First-principles data

| formula | symmetry | method | DOS at the Fermi level [per eV per atom] |
|---|---|---|---|
| RhAuSn4 | Pbam | r²SCAN | 0.32 |
| LaPd7Cu5 | Imm2 | r²SCAN | 0.28 |
| Sc4Pd2CuAg | R-3m | r²SCAN | 0.70 |
| Y5BiSe4 | C2/m | r²SCAN+rVV10 | 0.48 |